First-principles data

Within r²SCAN, MnAuBi$_3$ (P2$_1$/m) is found to have a volume of the conventional unit cell of 272.9 Å³ and a number of formula units Z of 2.

Within r2SCAN+rVV10, HfSn$_3$O$_5$ (I4mm) is found to have a volume of the conventional unit cell (Z = 2) of 282.8 Å³.